{"formula": "KLiNp2Te4", "sg": "Cmcm", "xc": "r2SCAN+rVV10", "site moments (Np) [μB]": 3.85}
{"formula": "monoclinic UMnSe4", "sg": "P2/m", "xc": "r2SCAN+rVV10", "site moments (Mn) [μB]": 3.84, "site moments (U) [μB]": 1.50}
{"formula": "monoclinic CoSrSeO6", "sg": "C2", "xc": "r2SCAN+U", "site moments (Co) [μB]": 0.89}
{"formula": "monoclinic SnEuI4", "sg": "C2/m", "xc": "r2SCAN+rVV10", "site moments (Eu) [μB]": 6.92}